Calculated properties

- orthorhombic CsTlIF2 (space group Imm2, no. 44): PET-MAD-S 1.6 (machine-learned potential) unit-cell volume 617.6 Å³, number of atoms in the cell 20, volume per atom 30.88 Å³
- SiH3Cl (space group Cmc21): r2SCAN+D4 unit-cell volume 340.6 Å³, number of formula units Z 4, volume per atom 17.03 Å³
- monoclinic C13H20N2O5 (space group C2/c, no. 15): r2SCAN+rVV10 unit-cell volume (160 atoms) 1338 Å³, volume per atom 8.360 Å³
- orthorhombic In3PSb2 (space group Pmm2, no. 25): PET-OMat-S (machine-learned potential) cell volume V (12 atoms) 394.8 Å³
- Pb3O4 (space group P42/mbc): optB88-vdW cell volume 536.5 Å³, number of atoms in the cell 28, volume per atom 19.16 Å³
- trigonal CsIrS2 (space group P-3m1, no. 164): HSE06 hybrid DFT cell volume 90.14 Å³, number of formula units Z 1, volume per atom 22.53 Å³
- scheelite-type HfGeO4: PBEsol, at 300 K with vibrations, on the crystal relaxed again in that volume of the unit cell (Z = 4) 249.1 Å³
- YSi2TaO8 (space group I-4m2): DFT (PBEsol) volume of the conventional unit cell 264.0 Å³, number of atoms in the cell 24, volume per atom 11.00 Å³